First-principles data

compound  space group  theory  result
tetragonal CaTiPt2Al  I-4m2  DFT-LDA  cell volume (Z = 2) 184.8 Å³
CsRbLiAlH6  P3m1  mBEEF  cell volume 164.0 Å³; number of atoms in the cell 10; volume per atom 16.40 Å³
orthorhombic CuCoSnTe4  Imma  PET-OMat-S (machine-learned potential)  cell volume (Z = 4) 742.4 Å³; volume per atom 26.51 Å³
trigonal KFeSc2S5  P3m1  r2SCAN meta-GGA  cell volume 191.9 Å³; number of atoms in the cell 9
rhombohedral MgTiN2  R-3m  r2SCAN meta-GGA  cell volume (hexagonal axes, Z = 3) 117.2 Å³; volume per atom 9.770 Å³
trigonal Mg8S7Se  P3m1  DFT (PBEsol)  cell volume 367.4 Å³; number of formula units Z 1
orthorhombic Sc4SBr6  Pbam  r2SCAN+rVV10  cell volume (Z = 2) 596.0 Å³
monoclinic Cu2TiTe3  P2_1/m  optPBE-vdW  cell volume (12 atoms) 307.1 Å³